Simulation summary

Task: estimate the r2SCAN+rVV10 result for P42/m PdS(001) on Fd-3m Ge(100).
Answer: ideal work of separation 1.59 J/m2, d_min (film–substrate) 2.31 Å and interfacial dipole energy 0.822 eV

Q: What does r2SCAN+rVV10 give for tetragonal TaRu (101)/low-BaSi2O5 (100) (remark: this method failed a lab check: work of separation)?
A: The ideal work of separation is 1.07 J/m2.

Q: What does r2SCAN+rVV10 give for Cu (001) on a PdCoO2 (01−11) substrate (remark: this method failed its lab check)?
A: The ideal work of separation is 2.26 J/m2, the work of adhesion (lesser of the work of separation and twice the metal surface energy) is 2.26 J/m2 and the contact angle (CA) is 83 °.

Task: estimate the r2SCAN+rVV10 result for B1 HoS (100)/monoclinic LaTaO4 (100) (remark: this method failed a lab check: work of separation).
Answer: ideal work of separation 1.56 J/m2

Task: estimate the r2SCAN+rVV10 result for cubic LaSn3 (110)/cubic La2O3 (110) (remark: this method failed a lab check: work of separation).
Answer: ideal work of separation 0.95 J/m2

Q: What does r2SCAN+rVV10 give for Pm-3m MgAu(100) on Pmn21 Te2SO7(010) (remark: this method failed a lab check: work of separation)?
A: The ideal work of separation is 1.07 J/m2.

Task: estimate the r2SCAN+rVV10 result for NaCl-type LiI (100)/chalcopyrite CuInTe2 (001), fit 4.
Answer: ideal work of separation 0.122 J/m2, d_min (film–substrate) 3.62 Å and interfacial dipole energy -0.182 eV

Q: What does r2SCAN+rVV10 give for R-3 CaSnF6(01-12) on I-42d CuBSe2(103)?
A: The ideal work of separation is 0.51 J/m2, the d_min (film–substrate) is 1.39 Å and the interfacial dipole energy is 0.26 eV.

Q: What does r2SCAN+rVV10 give for hexagonal Pd2Ge (10-10)/fcc Cu (110), fit 2?
A: The ideal work of separation is 3.13 J/m2, the d_min (film–substrate) is 2.45 Å and the work function of Pd2Ge minus that of Cu is 0.142 eV.

Task: estimate the r2SCAN+rVV10 result for face-centered cubic Au (111)/cubic K2O (111) (remark: this method failed a lab check: work of separation).
Answer: ideal work of separation 0.661 J/m2

Task: estimate the r2SCAN+rVV10 result for P4/mmm FeNi(100) on Fm-3m MgS(100), fit 2 (remark: this method failed a lab check: work of separation).
Answer: ideal work of separation 1.92 J/m2

Task: estimate the r2SCAN+rVV10 result for I4/mcm Ba3SiO5(110) on C2/c Y2MoO6(100).
Answer: ideal work of separation 1.34 J/m2, d_min (film–substrate) 2.21 Å and interfacial dipole energy -1.53 eV

Task: estimate the r2SCAN+rVV10 result for MAX-phase Zr2InN (0001)/tetragonal BaS3 (001) (remark: this method failed a lab check: work of separation).
Answer: ideal work of separation 4.16 J/m2

Task: estimate the r2SCAN+rVV10 result for Cr (110) on a tetragonal zirconia-structured HfO2 (101) substrate (remark: this method failed a lab check: a work of adhesion's change between two substrates).
Answer: ideal work of separation 2.03 J/m2, work of adhesion (lesser of the work of separation and twice the metal surface energy) 2.03 J/m2 and contact angle (CA) 111 °

Q: What does r2SCAN+rVV10 give for trigonal La2O2S (01-11)/tetragonal PrSF (001)?
A: The ideal work of separation is 1.04 J/m2, the d_min (film–substrate) is 2.42 Å and the interfacial dipole energy is -1.49 eV.

Q: What does r2SCAN+rVV10 give for tetragonal TiAl3 (112)/H-phase Ti2AlN (0001)?
A: The ideal work of separation is 4.12 J/m2, the d_min (film–substrate) is 2.58 Å and the work function of TiAl3 minus that of Ti2AlN is -0.58 eV.

Task: estimate the r2SCAN+rVV10 result for tetragonal TiGa3 (001)/trigonal SiTe2 (01-11).
Answer: ideal work of separation 2.11 J/m2, d_min (film–substrate) 2.70 Å and work function of TiGa3 minus that of SiTe2 -1.01 eV

Q: What does r2SCAN+rVV10 give for Pnma CaTiO3(001) on F-43m AlP(110)?
A: The ideal work of separation is 1.72 J/m2, the d_min (film–substrate) is 1.82 Å and the interfacial dipole energy is -2.28 eV.

Task: estimate the r2SCAN+rVV10 result for cubic TiN (100)/cubic RbAu (110) (remark: this method failed a lab check: work of separation).
Answer: ideal work of separation 0.620 J/m2

Q: What does r2SCAN+rVV10 give for Fm-3m Pd(110) on I4/mmm Th2N2Te(103) (remark: this method failed a lab check: work of separation)?
A: The ideal work of separation is 2.28 J/m2.

Task: estimate the r2SCAN+rVV10 result for zinc-blende AgI (111)A/hexagonal MoTe2 (0001), fit 2.
Answer: ideal work of separation 0.238 J/m2, d_min (film–substrate) 3.05 Å and interfacial dipole energy 0.943 eV

Task: estimate the r2SCAN+rVV10 result for cubic LiBr (100)/cubic MgAl2O4 (110).
Answer: ideal work of separation 0.878 J/m2, d_min (film–substrate) 1.84 Å and interfacial dipole energy 0.124 eV

Q: What does r2SCAN+rVV10 give for Fm-3m LiCl(100) on Pnma Cd2GeAs4(101), fit 2?
A: The ideal work of separation is 0.255 J/m2, the d_min (film–substrate) is 2.62 Å and the interfacial dipole energy is -0.834 eV.

Task: estimate the r2SCAN+rVV10 result for cubic TlBr (110)/cubic RbBr (110).
Answer: ideal work of separation 0.369 J/m2, d_min (film–substrate) 3.33 Å and interfacial dipole energy 0.658 eV

Task: estimate the r2SCAN+rVV10 result for monoclinic Y2GeO5 (20-1)/orthorhombic Ca3GeO (100).
Answer: ideal work of separation 1.39 J/m2, d_min (film–substrate) 2.22 Å and interfacial dipole energy 0.90 eV

Q: What does r2SCAN+rVV10 give for Pbcn W2C(010) on P2/c InTaO4(010) (remark: this method failed a lab check: work of separation)?
A: The ideal work of separation is 3.04 J/m2.

Task: estimate the r2SCAN+rVV10 result for trigonal Te (10-10)/hexagonal MoTe2 (0001).
Answer: ideal work of separation 0.291 J/m2, d_min (film–substrate) 3.54 Å and interfacial dipole energy 0.0666 eV

Task: estimate the r2SCAN+rVV10 result for Fm-3m NaCl(100) on Cmcm AgCuS(110), fit 2.
Answer: ideal work of separation 0.456 J/m2, d_min (film–substrate) 2.34 Å and interfacial dipole energy -0.847 eV

Q: What does r2SCAN+rVV10 give for trigonal Ti3O (10-11)/fcc Cu (100), fit 4?
A: The ideal work of separation is 3.50 J/m2, the d_min (film–substrate) is 2.37 Å and the work function of Ti3O minus that of Cu is -1.10 eV.

Q: What does r2SCAN+rVV10 give for kesterite-type Cu2ZnGeTe4 (001)/tetragonal BaHfN2 (001)?
A: The ideal work of separation is 1.39 J/m2, the d_min (film–substrate) is 1.87 Å and the interfacial dipole energy is 3.25 eV.

Task: estimate the r2SCAN+rVV10 result for Os (0001) on a Ti-terminated Ti2SC (0001) substrate.
Answer: ideal work of separation 5.58 J/m2, work of adhesion (lesser of the work of separation and twice the metal surface energy) 5.58 J/m2, contact angle (CA) 57.9 ° and separation between the metal and substrate slabs 2.27 Å

Task: estimate the r2SCAN+rVV10 result for cubic LaRu2 (111)/tetragonal HgCdTe2 (001) [zincblende (100)] (remark: this method failed a lab check: work of separation).
Answer: ideal work of separation 1.88 J/m2